Calculated properties

r2SCAN+rVV10 predicts that Cs2ZnSi2As4 in P42/mcm has a total magnetic moment of 0.00 μB/formula unit.
PBE predicts that C15 ZrMn2 in Fd-3m has a total magnetic moment of 1.52 μB/formula unit.
r2SCAN+rVV10 gives Hf1 Ta2 Te6 in C2/m a magnetic moment of 0.64 μB/formula unit.
r2SCAN gives zircon-type ErCrO4 (remark: 4f moments left out) a magnetic moment of 1.00 μB/formula unit.
r2SCANh predicts that Ag4TiIr3(SO4)8 in P-1 (remark: the magnetic order is undecided) has a net moment per formula unit of 1.00 μB.
r2SCAN predicts that Co1 Pr1 Sn2 in P21/m (remark: 4f moments left out) has a magnetic moment of 0.00 μB/formula unit.
r2SCAN gives calcium tetraboride in P4/mbm a total magnetic moment per formula unit of 0.00 Bohr magnetons.
WC gives stannite copper manganese tin sulfide (remark: other calculations of this phase find no net moment) a magnetic moment of 4.92 μB per formula unit.